Calculations on MoGaO₄ (I4₁md) with optB88-vdW (remark: doubtful: it includes the strain energy of another functional's geometry) yield a formation energy of -2.02 eV per atom.
Calculations on Fe₆NiPt₅ (Immm) with r2SCAN yield a states at the Fermi level per eV per atom of its element (Fe 3d) of 0.76, a states at the Fermi level per eV per atom of its element (Ni 3d) of 0.38 and a states at the Fermi level per eV per atom of its element (Pt 5d) of 0.23.